{"compound": "CsIn4Bi3", "space_group": "P4/mmm", "method": "r2SCAN+rVV10", "crystal density [g/cc]": 7.25, "cohesive energy [eV atom⁻¹]": 2.51, "Fermi-level density of states [per eV per atom]": 0.417}
{"compound": "Ti2VB6", "space_group": "R-3m", "method": "PBEsol", "enthalpy of formation [eV atom⁻¹]": -1.01}
{"compound": "BaIrSi3", "space_group": "I4mm", "method": "r2SCAN", "logarithmic moment ω_log of the Eliashberg spectral function at the r2SCAN level [meV]": 19.7, "defect-free London length λL with the r2SCAN functional [nm]": 58, "intrinsic coherence length ξ0 from r²SCAN [nm]": 524, "relative width of the superconducting gap distribution on the Fermi surface (r2SCAN functional) [%]": 39, "twice the first moment of the Eliashberg function α²F(ω) in r2SCAN [meV²]": 281}
{"compound": "Sb₂S₃", "space_group": "C2/m", "system": "neutral V_Sb (5-fold site), 30 atoms/cell", "method": "PBE+D3(BJ)", "calculated widest DOS gap near the Fermi level EF [eV]": 0.899, "calculated energy of the lowest unoccupied state relative to the highest occupied state [eV]": 0.000, "lab value": "undoped Sb2S3 (orthorhombic, Pnma): band gap 1.7 eV (300 K)"}